orthorhombic PdS2; r²SCAN+rVV10; magnetic moment per atom 0.00 μ_B/atom